Calculated properties

When TiNb₄Mn₅ (P4/mmm) is calculated with DFT-r2SCAN, the plasma energy is 4.8 eV, the root mean square Fermi speed is 0.61 ×10⁶ m/s, the coupling weighted logarithmic mean phonon energy is 24 meV, the coupling weighted root mean square phonon energy is 28 meV, the lambda times mean square phonon energy is 110 meV² and the phonon energy below which half of lambda lies is 28 meV. When Bi2ZnTiO6 (I4mm) is calculated with DFT-r2SCAN, the calculated least direct gap with spin-orbit coupling is 2.70 eV. When LaAs₂ (P2₁/c) is calculated with HSE06+SOC, the undoped Seebeck coefficient (300 K) is 14 μV/K, the undoped Seebeck coefficient (600 K) is -10 μV/K and the undoped Seebeck coefficient (900 K) is -21 μV/K. We ran r2SCAN+rVV10 on C₃₈H₁₆Cl₈O₄S₄ (P-1) and found that its electrons per atom (filled shells, S 3p) is 3.7, its band centre from the valence band top (filled shells, S 3p) is -5.13 eV, its electrons per atom (filled shells, Cl 3p) is 5.0 and its band centre from the valence band top (filled shells, Cl 3p) is -4.64 eV.